We ran r2SCAN+rVV10 on HgK₂HCl₅ (Cmc2₁) and found that its formation energy per atom is -1.5 eV/atom.